Computed values

| crystal | space group | functional | result |
|---|---|---|---|
| Ba2WO5 | C2/c | hybrid DFT (HSE06) | unit-cell volume 524.3 Å³; number of atoms in the cell 32; volume per atom 16.39 Å³ |
| ZrCo2P2 | I4/mmm, no. 139 | DFT (PBEsol) | unit cell volume (Z = 2) 124.3 Å³ |
| Y2Rh3Zn | R-3m | PET-MAD-S 1.6 (machine-learned potential) | unit-cell volume (hexagonal axes) 316.8 Å³; number of atoms in the cell 18; volume per atom 17.60 Å³ |
| Ti4NiZn | P4/mmm, no. 123 | DFT (PBEsol) | unit cell volume (6 atoms) 89.42 Å³ |
| ZrTaC | P3m1, no. 156 | SevenNet-l3i5 (machine-learned potential) | volume of the unit cell 46.86 Å³; number of formula units Z 1; volume per atom 15.62 Å³ |
| NiV4S8 | C2/m | DFT (r2SCAN) | unit cell volume 440.7 Å³; number of formula units Z 2 |
| NbP | P21/m | DFT (r2SCAN) | unit cell volume 61.64 Å³; number of formula units Z 2 |
| yttrium fluoride (YF3) | Pm-3m, no. 221 | r2SCAN+rVV10 | unit cell volume 81.92 Å³; number of atoms in the cell 4 |
| MnGe2Se4 | P-1, no. 2 | r2SCAN+rVV10 | volume of the conventional unit cell (14 atoms) 350.3 Å³; volume per atom 25.02 Å³ |
| Y3PTe2 | P-3m1, no. 164 | DFT (PBEsol) | cell volume V (6 atoms) 155.9 Å³ |
| lithium sulfide (Li2S) | Fm-3m, no. 225 | HSE06+D3 | unit cell volume 168.8 Å³; number of formula units Z 4 |
| La2Ti2Si2O11 | P2_1/c, no. 14 | DFT (r2SCAN) | cell volume V (68 atoms) 857.5 Å³ |
| Sc3GaAl2P6 | C222, no. 21 | hybrid DFT (HSE06) | unit cell volume 490.1 Å³; number of atoms in the cell 24 |
| Mg5AgIn4 | P4/mmm, no. 123 | DFT (r2SCAN) | cell volume 218.3 Å³; number of atoms in the cell 10; volume per atom 21.83 Å³ |
| skutterudite NdOs4Sb12 | - | DFT (r2SCAN) | unit cell volume 820.4 Å³; number of atoms in the cell 34 |
| ScInP2 | P4/mmm, no. 123 | DFT (r2SCAN) | unit-cell volume (4 atoms) 80.15 Å³ |
| Ti4TaCrSi4 | P3m1, no. 156 | PET-OMat-S (machine-learned potential) | unit-cell volume (Z = 1) 172.2 Å³ |
| Ag2Al2Te3Se | C2, no. 5 | r2SCAN+rVV10 | cell volume V 458.6 Å³; number of formula units Z 2 |
| InCu2Sn4 | R-3m, no. 166 | r2SCAN+SOC | cell volume V (hexagonal axes) 481.8 Å³; number of formula units Z 3; volume per atom 22.94 Å³ |
| Al16Ti7OsO40 | Fmm2, no. 42 | DFT (r2SCAN) | unit cell volume 2611 Å³; number of atoms in the cell 256 |
| TaWCo6 | P-6m2, no. 187 | DFT (PBE) | unit cell volume (8 atoms) 93.68 Å³ |
| RbY2AsS2 | P-3m1, no. 164 | DFT (r2SCAN) | unit cell volume 159.7 Å³; number of atoms in the cell 6; volume per atom 26.61 Å³ |
| alpha-cerium trialuminide | P6_3/mmc, no. 194 | DFT (PBE) | cell volume V 165.4 Å³; number of formula units Z 2 |
| CaLa4Si3O13 | P6_3, no. 173 | DFT (r2SCAN) | cell volume (42 atoms) 576.2 Å³ |
| zinc-blende SnC | F-43m | DFT (PBEsol) | cell volume V 127.6 Å³; number of formula units Z 4 |
| Zn6Te5Se | I222 | DFT (PBEsol) | cell volume 584.2 Å³; number of atoms in the cell 24; volume per atom 24.34 Å³ |
| Hf4CN | I-4m2 | MACE-MPA-0 (machine-learned potential) | cell volume 190.7 Å³; number of atoms in the cell 12; volume per atom 15.89 Å³ |
| Sn2GeC5 | Imm2, no. 44 | r2SCAN+SOC | volume of the conventional unit cell (32 atoms) 442.1 Å³ |
| Mn2Co4SnSb | R-3m, no. 166 | rVV10 | volume of the unit cell (hexagonal axes, 24 atoms) 329.4 Å³; volume per atom 13.72 Å³ |
| InGaNAs | R3m, no. 160 | DFT (PBE) | unit-cell volume (hexagonal axes, Z = 3) 236.2 Å³; volume per atom 19.68 Å³ |
| Mg3Sc4Al | P4/mmm, no. 123 | rSCAN | volume of the unit cell 176.8 Å³; number of formula units Z 1 |
| Sr3CeNp2N6 | C2/m, no. 12 | DFT (r2SCAN) | volume of the conventional unit cell 405.4 Å³; number of formula units Z 2 |